Computed values

orthorhombic K2RhCl5·H2O (Pnma)
functional: r2SCAN+rVV10
magnetic moment: 0.00 μB per formula unit

triclinic V4Ni4Mg7O17 (P1)
functional: hybrid DFT (HSE06)
net moment per formula unit: 4.00 μB

FeI2 (P-3m1)
functional: BLYP
remark: it relaxed far from the starting structure
magnetic moment per formula unit: 4.00 μB

tetragonal NiRh5Fe2 (I4/mmm)
functional: BEEF-vdW
total spin moment: 0.00 μB per formula unit

Ru2Ir2Zn (P-3m1)
functional: DFT (r2SCAN)
total spin moment: 0.00 μB/formula unit

hexagonal Pt2ZrCaAs2 (P63/mmc)
functional: DFT (r2SCAN)
magnetic moment per formula unit: 0.00 μB

H2Si2O3 (R3m)
functional: r2SCAN+D4
magnetic moment per formula unit: 0.00 μB

Ca3RuO6 (R-3)
functional: DFT (r2SCAN)
net magnetic moment: 2.0 μB/formula unit

wolframite-type nickel molybdate (P2/c)
functional: PBEsol+SOC
remark: not the ground state
total spin moment per formula unit: 2.00 μB

monoclinic Ta2Hf2C3 (C2/m)
functional: DFT (r2SCAN)
net magnetic moment: 0.00 μB per formula unit

monoclinic MgCuBaF7 (P21/c)
functional: DFT (r2SCAN)
magnetic moment: 0.00 μB per formula unit

tetragonal NiCs2Cl5 (I4mm)
functional: SOGGA
remark: another spin order may be lower
magnetic moment: 1.00 μB/formula unit

orthorhombic CdP (Pbca)
functional: r2SCAN+rVV10
total magnetic moment per formula unit: 0.00 μ_B

SrMn2Ge2 (Fmmm)
functional: AM05
remark: doubtful: it relaxed to a cell whose proportions differ from the given one's by over 8%; another spin order may be lower
total spin moment: 4.22 μB per formula unit

orthorhombic CoFeB (Fmmm)
functional: DFT (PBE)
magnetic moment per formula unit: 2.99 μB

orthorhombic Al5Au3Zr2 (Cmc21)
functional: r2SCAN+rVV10
total magnetic moment: 0.00 μB per formula unit

orthorhombic AlZn3CsSe5 (P2221)
functional: r2SCAN+rVV10
total spin moment: 0.00 μB/formula unit

tetragonal KBF4 (potassium fluoborate) (I41/a)
functional: r2SCAN+rVV10
magnetic moment: 0.00 μB/formula unit

VMnIn2 (F-43m)
functional: r2SCAN+SOC
remark: another spin order may be lower
total spin moment: 7.37 μB/formula unit

orthorhombic Au2V (Cmcm)
functional: revPBE+D3
remark: in its own antiferromagnetic order
total magnetic moment: 0.00 μB per formula unit

tetragonal NiCa2N2 (I4/mmm)
functional: r2SCAN+rVV10
total magnetic moment: 0.00 μB/formula unit

FeIr2Rh (I4/mmm)
functional: HSE03
magnetic moment: 3.84 μB/formula unit

RuCo2Al (Fm-3m)
functional: TASK
total spin moment: 4.77 μB/formula unit

cubic Ga3Ni3Si4 (Im-3m)
functional: DFT (r2SCAN)
magnetic moment: 0.00 μB per formula unit

rhombohedral PbGeF6 (R-3m)
functional: DFT (r2SCAN)
magnetic moment: 0.00 μB/formula unit

trigonal NpLiRbCl6 (P-31c)
functional: r2SCAN+rVV10
magnetic moment: 3.00 μB/formula unit

cubic RuBiO3 (Pm-3m)
functional: DFT (r2SCAN)
remark: another spin order may be lower
magnetic moment per formula unit: 1.14 μB

tetragonal Cs2AlF5 (cesium pentafluoroaluminate) (P4/mmm)
functional: PBE0
magnetic moment per formula unit: 0.00 μB

orthorhombic MgTeO4 (Cmmm)
functional: DFT (r2SCAN)
magnetic moment: 0.00 μB per formula unit

monoclinic InNi2Sb3 (P2)
functional: r2SCAN+rVV10
net magnetic moment: 0.00 μB per formula unit

Ni3RhPt4 (I4/mmm)
functional: DFT (PBEsol)
total magnetic moment per formula unit: 3.27 μ_B

monoclinic RhMnBiSe4 (C2/m)
functional: r2SCAN+rVV10
total magnetic moment per formula unit: 0.00 μB